Calculations on intermetallic Cu3Sn (I4/mmm, tetragonal) with DFT-PBEsol yield a lowest zone-center optical phonon frequency (negative if imaginary) of 104.8 1/cm.